DFT results

HSE06 with r2SCAN's spin-orbit shift predicts that the HgI2/GeI2 vdW heterojunction has a calculated band gap of GeI2 of 2.665 eV and a calculated band gap of HgI2 of 2.560 eV.
HSE06 with r2SCAN's spin-orbit shift predicts that PtSeTe on HfNBr has a calculated band gap of HfNBr of 2.97 eV and a calculated band gap of PtSeTe of 1.13 eV.
HSE06 with r2SCAN's spin-orbit shift gives PtSe2 on ZrS2 a calculated band gap of ZrS2 of 1.98 eV and a calculated band gap of PtSe2 of 1.74 eV.
HSE06 with r2SCAN's spin-orbit shift gives the CF/Cu2WS4 vdW heterojunction a calculated band gap of Cu2WS4 of 2.48 eV and a calculated band gap of CF of 4.91 eV.